Computed values

wolframite-type MgMoO4 in P2/c, interstitial O, in the growth that favours it most by r2SCAN with HSE06 band edges -> defect formation energy at the valence band maximum (q = +1) 1.73 eV, defect formation energy at the valence band maximum (q = 0) 3.29 eV, defect formation energy at the valence band maximum (q = -1) 6.89 eV, defect formation energy at the valence band maximum (q = -2) 9.80 eV